Calculated properties

With BEEF-vdW, we obtain for Hg4CdSe2S3 (C2) a cell volume V of 583.4 Å³ and a number of formula units Z of 2.
Calculations on LaTaO4 (I41/amd) with r2SCAN yield a conventional cell volume (24 atoms) of 397.2 Å³ and a volume per atom of 16.55 Å³.
Calculations on Zn4NiPt5 (P4/mmm) with WC yield a unit-cell volume of 138.5 Å³ and a number of atoms in the cell of 10.
Calculations on Sn6S5Se (C2/m) with CHGNet 0.3.0 (machine-learned potential) yield a cell volume V (24 atoms) of 613.2 Å³.
With r2SCAN+U, we obtain for Mo3Mg2O8 (P63mc) a unit cell volume (Z = 2) of 285.2 Å³.
With rVV10, we obtain for SnMgO2 (Imma) a cell volume V of 280.5 Å³ and a number of atoms in the cell of 16.
Calculations on AlRhRuTa (I-4m2) with HSE06 yield a unit cell volume of 116.4 Å³ and a number of atoms in the cell of 8.
With MACE-MPA-0 (machine-learned potential), we obtain for Sn3Hf4Ge (P-43m) a unit cell volume of 261.2 Å³, a number of formula units Z of 1 and a volume per atom of 32.65 Å³.
Calculations on In8ZrRuB10O30 (P1) with r2SCAN yield a cell volume of 521.0 Å³ and a number of formula units Z of 1.
With r2SCAN, we obtain for Y2NF3 (P2/c) a unit cell volume of 168.6 Å³ and a number of formula units Z of 2.
Calculations on Ir2Sc3YMg4 (Amm2) with PET-OMAD-S (machine-learned potential) yield a unit cell volume (20 atoms) of 421.4 Å³.
With PBEsol, we obtain for PtB (I4/mmm) a conventional cell volume of 108.5 Å³ and a number of atoms in the cell of 8.
Calculations on Al7AuCa2 (P-4m2) with PBEsol yield a cell volume V of 201.7 Å³ and a number of atoms in the cell of 10.
Calculations on TaZrSrBaO6 (P42/mmc) with r2SCAN yield a volume of the conventional unit cell (Z = 2) of 279.5 Å³.
Calculations on YZrCu2 (P4/mmm) with r2SCAN yield a conventional cell volume of 76.00 Å³, a number of atoms in the cell of 4 and a volume per atom of 19.00 Å³.
With PBEsol, we obtain for Rh2UGe2 (P4/nmm) (remark: not the ground state) a unit cell volume of 170.6 Å³, a number of formula units Z of 2 and a volume per atom of 17.06 Å³.
With r2SCAN, we obtain for W2ScYC3 (Cm) a unit-cell volume (Z = 2) of 195.3 Å³ and a volume per atom of 13.95 Å³.
Calculations on ordered Mg0.5Zn0.5GeO3 (R3) with SevenNet-l3i5 (machine-learned potential) yield a cell volume V (hexagonal axes, 30 atoms) of 306.7 Å³.
With PBEsol, we obtain for WAs2 (I4/mmm) a cell volume (6 atoms) of 106.1 Å³.
With MACE-MPA-0 (machine-learned potential), we obtain for ordered ZnAl1.5In0.5O4 (R-3m) a unit-cell volume (hexagonal axes, 42 atoms) of 447.5 Å³ and a volume per atom of 10.65 Å³.
With PBE+D3, we obtain for GaIn3P4 (P-4m2) a conventional cell volume of 195.8 Å³ and a number of formula units Z of 1.
Calculations on Pd3S8 (R-3) with r2SCAN yield a unit cell volume (hexagonal axes) of 605.2 Å³, a number of atoms in the cell of 33 and a volume per atom of 18.34 Å³.
With PBEsol+D3(BJ), we obtain for Na7LiO4 (P-43m) a unit-cell volume of 154.3 Å³, a number of formula units Z of 1 and a volume per atom of 12.86 Å³.
With r2SCAN, we obtain for BaNi2Cu2Au2ZnSn2 (I4/mmm) a cell volume of 2297 Å³, a number of formula units Z of 12 and a volume per atom of 19.14 Å³.
Calculations on ordered InTe0.25Se0.375S0.375 (P3m1) with PET-OMat-S+D3(BJ) (machine-learned potential) yield a unit cell volume (16 atoms) of 471.6 Å³.
Calculations on Ni2SrGeAs (I4mm) with r2SCAN yield a volume of the unit cell (10 atoms) of 177.2 Å³.
Calculations on TiAgGa (Amm2) with HSE06 yield a unit cell volume (6 atoms) of 98.31 Å³.
Calculations on BaCoIrO6 (P312) with LDA yield a cell volume of 120.4 Å³ and a number of formula units Z of 1.
Calculations on GaTa (P4/mmm) with PET-OMat-S (machine-learned potential) yield a volume of the conventional unit cell of 33.37 Å³ and a number of atoms in the cell of 2.
Calculations on ULi4K2O6 (P-3m1) with GAM yield a conventional cell volume (13 atoms) of 186.9 Å³.
With PET-MAD-S 1.6 (machine-learned potential), we obtain for TlScS2 (R-3m) a cell volume (hexagonal axes, Z = 3) of 281.2 Å³.
With PET-OMAD-S (machine-learned potential), we obtain for SrBa (Pm-3m) a unit cell volume of 110.8 Å³, a number of formula units Z of 1 and a volume per atom of 55.39 Å³.